DFT results

r²SCAN+rVV10 run on ScSbO4 in I41md finished: conventional cell volume = 282.5 Å³, number of formula units Z = 4
Stillinger-Weber (force field) run on Cd2S3Zn in Cm finished: conventional cell volume = 276.2 Å³, number of formula units Z = 2
DFT (PBE) run on CdZn3 in Pmm2 finished: conventional cell volume = 69.02 Å³, number of atoms in the cell = 4
DFT (r2SCAN) run on Ba2In2Se5 in Pbca finished: conventional cell volume = 2274 Å³, number of atoms in the cell = 72, volume per atom = 31.58 Å³
r²SCAN+rVV10 run on CsScS2 in R3m finished: conventional cell volume (hexagonal axes, Z = 3) = 306.7 Å³
DFT (PBEsol) run on cotunnite-type barium hydride finished: conventional cell volume = 211.4 Å³, number of formula units Z = 4
SevenNet-0 (machine-learned potential) run on FO4Rb3Se in P-43m finished: conventional cell volume (Z = 1) = 199.1 Å³
DFT (r2SCAN) run on Ga2SbSe4 in I4/m finished: conventional cell volume (Z = 2) = 376.2 Å³
PBE+D3(BJ) run on Pt2SSe2Te in Pm finished: conventional cell volume = 122.6 Å³, number of formula units Z = 1
MACE-MPA-0 (machine-learned potential) run on thallium(I) iodide in Fm-3m finished: conventional cell volume = 364.2 Å³, number of formula units Z = 4, volume per atom = 45.53 Å³
DFT (r2SCAN) run on MgSe4SnSr in Fdd2 finished: conventional cell volume = 6548 Å³, number of formula units Z = 32
r²SCAN+rVV10 run on NaORb in P63/mmc finished: conventional cell volume = 110.8 Å³, number of atoms in the cell = 6
optB88-vdW run on hcp palladium finished: conventional cell volume = 30.65 Å³, number of atoms in the cell = 2
DFT (r2SCAN) run on CaPdZn in C2/m finished: conventional cell volume = 242.2 Å³, number of formula units Z = 4, volume per atom = 20.18 Å³
MACE-MPA-0 (machine-learned potential) run on CrW5 in C2/m finished: conventional cell volume (12 atoms) = 184.2 Å³
r²SCAN+D4 run on Hf5N4 in P-3m1 finished: conventional cell volume = 115.1 Å³, number of atoms in the cell = 9, volume per atom = 12.79 Å³
r²SCAN+rVV10 run on In2STe2 in Cc finished: conventional cell volume = 659.0 Å³, number of atoms in the cell = 20, volume per atom = 32.95 Å³
DFT (PBEsol) run on gallium antimonate in C2/m finished: conventional cell volume (24 atoms) = 301.5 Å³
DFT (r2SCAN) run on Ag5Pd4 in C2/m finished: conventional cell volume = 291.2 Å³, number of atoms in the cell = 18, volume per atom = 16.18 Å³
DFT (r2SCAN) run on hafnium silicate in I41md finished: conventional cell volume = 242.8 Å³, number of atoms in the cell = 24
DFT (r2SCAN) run on Fe2GaLa in Pmma finished: conventional cell volume = 150.7 Å³, number of atoms in the cell = 8
vdW-DF-cx run on Ag3Hg in Pm-3m finished: conventional cell volume = 70.51 Å³, number of atoms in the cell = 4, volume per atom = 17.63 Å³
PET-MAD-S 1.6 (machine-learned potential) run on Nb4AlC2P in P-6m2 finished: conventional cell volume (Z = 1) = 113.3 Å³, volume per atom = 14.16 Å³
PBE+D3(BJ) run on zinc-blende indium phosphide in F-43m finished: conventional cell volume = 203.8 Å³, number of atoms in the cell = 8
PBE+D3(BJ) run on AlB5N6 in R32 finished: conventional cell volume (hexagonal axes) = 339.1 Å³, number of atoms in the cell = 36
SevenNet-l3i5 (machine-learned potential) run on As2Nb3Sb2Ta in Pmm2 finished: conventional cell volume = 158.1 Å³, number of formula units Z = 1, volume per atom = 19.76 Å³
DFT (r2SCAN) run on Au2C3Ta6 in P-3m1 finished: conventional cell volume = 319.0 Å³, number of atoms in the cell = 22
DFT (r2SCAN) run on CoHfNbSi2 in C2/m finished: conventional cell volume (20 atoms) = 294.1 Å³, volume per atom = 14.71 Å³
DFT (PBEsol) run on CsInKO4Sc in P-1 finished: conventional cell volume = 244.5 Å³, number of formula units Z = 2, volume per atom = 15.28 Å³
PBEsol+D3(BJ) run on As2Ga4PSb in Amm2 finished: conventional cell volume = 372.1 Å³, number of atoms in the cell = 16
DFT (r2SCAN) run on AuCsO2 in I41/amd finished: conventional cell volume = 857.3 Å³, number of formula units Z = 8
PET-OMAD-S (machine-learned potential) run on IrV in P21/m (remark: doubtful) finished: conventional cell volume (Z = 2) = 53.68 Å³